According to DFT-r2SCAN, Al4CoLa (space group Pmma, No. 51) (temperature: 300, doping: 20) has a calculated E_g with SOC (negative values indicate band overlap) of -0.74 eV.